Calculated properties

* MoVPt2Te8 (P2): r2SCAN+rVV10 (remark: doubtful) net moment per formula unit 0.42 μB
* ScCoLa₂O₆ (P2₁/c, #14): r2SCAN net moment per formula unit 0.00 μB
* SbVO₄ (I-4m2, #119): PBEsol (remark: not the ground state) net magnetic moment 1.87 μB/formula unit
* Al₃Fe₂LiO₈ (R3m, #160): PBE+U net moment per formula unit 0.00 μB